Computed values

BiCuHgS$_3$ [R3m, rhombohedral] | r2SCAN+rVV10 | volume of the unit cell (hexagonal axes) 411.7 Å³ | number of atoms in the cell 18 | volume per atom 22.87 Å³
B2 PdCu [Pm-3m] | DFT-PBEsol | volume of the unit cell (Z = 1) 25.98 Å³ | volume per atom 12.99 Å³
Lu$_2$RhCuGe$_4$ [Amm2, orthorhombic] | DFT-PBEsol | volume of the unit cell 284.6 Å³ | number of formula units Z 2
Y$_2$ZnSnO$_6$ [C2/m, monoclinic] | DFT-r2SCAN | volume of the unit cell 248.8 Å³ | number of atoms in the cell 20
Ca$_7$Cu$_{16}$ZnS$_{16}$ [C2, monoclinic] | r2SCANh | volume of the unit cell 1371 Å³ | number of atoms in the cell 80
MgTi$_2$O$_4$ [Cmcm, orthorhombic] | PET-OMat-S (machine-learned potential) | volume of the unit cell (28 atoms) 280.4 Å³
Sc$_2$Ni$_2$Ga [Immm, orthorhombic] | vdW-DF2 | volume of the unit cell (Z = 2) 169.6 Å³
HfTiS$_4$ [Cmmm, orthorhombic] | PET-MAD-S 1.6 (machine-learned potential) | volume of the unit cell 251.8 Å³ | number of formula units Z 2 | volume per atom 20.98 Å³